Cs2SrInSb2 (space group Ibam), 121Sb Mössbauer spectrum | r2SCAN+rVV10 | Sb isomer shift δ (vs. InSb): 0.39 mm/s | Sb quadrupole coupling constant: 9.83 mm/s | electric field gradient Vzz at Sb: -22.4 ×10²¹ V/m² | asymmetry parameter η of the Sb EFG tensor: 0.89
monoclinic Mg2CdGeS4 (space group Cm, no. 8) | rev-vdW-DF2 | ΔHf: -1.03 eV per atom
orthorhombic FeNb4Te4 (space group Pbam, no. 55) | r2SCAN+rVV10 | d ln μ/d ln V of the magnetic moment μ: 0.29 | bulk modulus B: 21.5 GPa
monoclinic AuSbSe (space group Pc, no. 7) | r2SCAN + SOC | hole-band spin splitting: 170 meV | SOC-induced conduction-band spin splitting: 35 meV
monoclinic Ir2Pt2Cu3 (space group C2/m, no. 12) | vdW-DF | DOS near EF (about ±0.2 eV): 0.926 states/eV per atom
cubic VRhSn (space group F-43m, no. 216) | r2SCAN meta-GGA (remark: signs depend on the cell's orientation) | piezoelectric matrix element d14 (strain-charge form): -32.8 pC/N
orthorhombic Cu3SbSe4 (space group Pmn2_1, no. 31) | r2SCANh | calculated density: 5.79 g/cc | decomposition energy (negative if stable): 8 meV/atom; vs experiment: Cu3SbSe4 (I-42m): density 6 g/cm³ (298 K, pycnometric)
orthorhombic CaCuScTe3 (space group Pnma, no. 62) | r2SCAN+rVV10 | distance to the convex hull: 21 meV/atom | cohesive energy (E_coh): 4.25 eV per atom | calculated density: 5.60 g/cc | spin-orbit-corrected formation energy per atom: -1.229 eV per atom
trigonal TlVW2O8 (space group P-3m1, no. 164) | r2SCAN+U | minimum tungsten–oxygen bond distance d_min: 1.74 angstrom | minimum vanadium–oxygen bond distance d_min: 1.99 angstrom | minimum thallium–oxygen bond distance d_min: 2.98 angstrom
orthorhombic Rh2AlB2 (space group Cmmm, no. 65) | r2SCAN meta-GGA | calculated density: 7.95 g/cc | decomposition energy (negative if stable): 294 meV/atom | cohesive energy (E_coh): 5.72 eV per atom | Fermi-level density of states: 0.37 per eV per atom
trigonal AlBNSb (space group P3m1, no. 156) | HLE17 | DOS near EF (about ±0.4 eV): 0.236 states/eV per atom
α-bismuth sesquioxide, +1.6% (001) biaxial strain, out-of-plane dimension fixed | B3LYP | computed bandgap: 3.85 eV; vs experiment: unstrained Bi2O3 (P21/c): band gap 2.8 eV (approximate)
rhombohedral CsIrS2 (space group R3m, no. 160) | DFT (PBEsol) | single-crystal elastic constant C13: 40.77 GPa | single-crystal elastic constant C33: 109.8 GPa | single-crystal elastic constant C44: 32.03 GPa | Voigt-Reuss-Hill Poisson ratio ν_VRH: 0.271 | polycrystalline longitudinal sound velocity: 4.238 km/s | aggregate shear-wave velocity VS: 2.376 km/s
Ti3Pt4Sb4 (space group I-42m), holes | r2SCAN + SOC (remark: The undoped crystal's own electrons and holes change the coefficient by 10 μV/K or more up to 10¹⁹ per cm³ at 900 K, and the second set's often at heavier doping and lower temperature too. Those values hang on the gap, and on giving electrons and holes the same relaxation time. HSE06 gives these bands a gap of 1.37 eV) | thermoelectric power at 600 K and a carrier density of 1e+18 cm⁻³: 728 μV/K | thermoelectric power at 600 K and a carrier density of 1e+19 cm⁻³: 534 μV/K | thermoelectric power at 600 K and a carrier density of 1e+20 cm⁻³: 338 μV/K | thermoelectric power at 600 K and a carrier density of 1e+21 cm⁻³: 154 μV/K
AgAuZnAl (space group F-43m) | r2SCAN meta-GGA | interband imaginary permittivity ε″ at 0.5 eV: 31 | interband imaginary permittivity ε″ at 0.75 eV: 6.2 | interband imaginary permittivity ε″ at 1 eV: 2.2 | interband imaginary permittivity ε″ at 1.25 eV: 3.2 | interband imaginary permittivity ε″ at 1.5 eV: 21 | interband imaginary permittivity ε″ at 2 eV: 24
Sn5PTe4 (space group Imm2) | r2SCAN+rVV10 | Sn 5s partial density of states at the Fermi level per eV per Sn atom: 0.17 | Sn 5p partial density of states at the Fermi level per eV per Sn atom: 0.17 | P 3p partial density of states at the Fermi level per eV per P atom: 0.45 | Te 5s partial density of states at the Fermi level per eV per Te atom: 0.019 | Te 5p partial density of states at the Fermi level per eV per Te atom: 0.33
sigma-dinickel diphosphate, neutral O vacancy defect (site 1 of 4), vs. pure elements, 44 atoms/cell | DFT (PBEsol) (remark: not the ground state) | E_f: 3.72 eV
cubic Pb3SnTe4 (310) (space group Pm-3m, no. 221) | r2SCAN+rVV10 | surface energy σ: 0.41 J/m^2
cubic Pd7Al (space group Fm-3m, no. 225) | PET-OMat-S (machine-learned potential) | lowest optical-branch frequency at the BZ center (negative for an imaginary mode): 45.03 cm-1
1T-zirconium(IV) telluride (space group P-3m1, no. 164), Au incorporated on the Zr sublattice, 1 of 9 replaced | HSE06 hybrid DFT (remark: doubtful: it includes the strain energy of another functional's geometry) | ΔE_sub: 4.17 eV
orthorhombic AuV2S4 (space group Imm2, no. 44) | r2SCAN meta-GGA | stiffness matrix element C11: 130 GPa | stiffness matrix element C12: 20.7 GPa | stiffness matrix element C13: 18.2 GPa | stiffness matrix element C22: 187 GPa | stiffness matrix element C23: 16.1 GPa | stiffness matrix element C33: 114 GPa
monoclinic NaH3Se2O6 (sodium trihydrogen selenite) (space group P2_1/c, no. 14) | r2SCAN+D4 | volume per atom: 11.6 Å³ per atom
SrInAsO (space group P63mc), (10-10) surface, ending in half a plane of In2O2 over SrAs, from the bulk band edges | HSE06 hybrid DFT | surface electron affinity χ: 2.53 eV
monoclinic Fr2NpO2Br4 (space group P2_1/c, no. 14) | r2SCAN+U | ΔHf: -2.11 eV per atom